Task: estimate the r2SCAN result for Cd5Al6O14 [Cmc21].
Answer: shear modulus 40 GPa and Young's modulus 108 GPa

Q: What does r2SCAN give for NbGe [P2_13]?
A: The shear modulus is 84 GPa and the Young's modulus is 216 GPa.

Task: estimate the r2SCAN result for ZnGaAlO4 [Imma].
Answer: shear modulus 98 GPa and Young's modulus 253 GPa

Q: What does r2SCAN+U give for MgBeTe2 [I-42d]?
A: The shear modulus is 23 GPa and the Young's modulus is 60 GPa.

Task: estimate the r2SCAN result for Y2ScAl2 [P4/mbm].
Answer: shear modulus 43.4 GPa, Young's modulus 107 GPa, Poisson ratio 0.23, density 3.64 g/cm³, hydrostatic bulk modulus 65.6 GPa and universal anisotropy index 1.1

Q: What does r2SCAN+rVV10 give for AgMg2GeSe4 [I-42m]?
A: The shear modulus is 8.1 GPa, the Young's modulus is 23.1 GPa, the Poisson ratio is 0.42, the density is 4.30 g/cm³, the hydrostatic bulk modulus is 48.9 GPa and the universal anisotropy index is 0.31.

Q: What does r2SCAN give for NaSr4B3N6 [Im-3m]?
A: The shear modulus is 44 GPa and the Young's modulus is 111 GPa.

Task: estimate the r2SCAN result for Ba3Ga2Sn4 [C2/m].
Answer: shear modulus 27.1 GPa, Young's modulus 65.8 GPa, Poisson ratio 0.21, density 5.70 g/cm³, hydrostatic bulk modulus 37.9 GPa and universal anisotropy index 0.81